Y3ScAg6 (space group Amm2) was studied in DFT (r2SCAN), where its density of electronic states g(E) within roughly 0.4 eV on either side of the Fermi level equals 0.613 states/eV per atom, its highest Γ-point phonon frequency of the simulation cell equals 185.4 cm-1 and its mixing energy relative to Sc2Ag3 and Y2Ag3 in the I4/mmm structure equals 9.954 meV/atom.

Hf2GaC (space group R3m, rhombohedral) was studied in MS-B86bl, where its density of electronic states g(E) within roughly 0.4 eV on either side of the Fermi level equals 0.337 states/eV per atom.

Within hybrid DFT (HSE06), Pb substituting for In in MgLaAgIn (space group F-43m) (1 in 8) is found to have a density of electronic states g(E) within roughly 0.4 eV on either side of the Fermi level of 0.349 states/eV per atom.

Within PBEsol+SOC, SmCoSi (space group P4/nmm, tetragonal) is found to have a density of electronic states g(E) within roughly 0.4 eV on either side of the Fermi level of 2.660 states/eV per atom, a maximum atom-resolved spin moment of 5.435 μB and a maximum on-site orbital magnetic moment (absolute value) of 1.698 μB.